According to r2SCAN+rVV10, tetragonal Hf$_{2}$Si(211) on top of rhombohedral Ba$_{2}$NF(10-14) (remark: this method failed a lab check: work of separation) has a W$_{sep}$ of 1.88 J m⁻².
According to r2SCAN+rVV10, hexagonal Ti$_{2}$AlC(0001) on top of hexagonal BN(0001) (remark: this method failed a lab check: work of separation) has a W$_{sep}$ of 1.15 J m⁻².
At the r2SCAN+rVV10 level, tetragonal Pt$_{3}$Ge(211) on top of hexagonal NiSb(10-10) shows a W$_{sep}$ of 2.14 J m⁻², a d$_{min}$ (film–substrate) of 2.39 Å and a Φ(film) − Φ(substrate) of 0.537 eV.
At the r2SCAN+rVV10 level, P42/nmc ZrO2(101) on P21/c Ba2Bi2O5(100) shows a W$_{sep}$ of 1.06 J m⁻², a d$_{min}$ (film–substrate) of 2.00 Å and an interfacial dipole of 1.24 eV.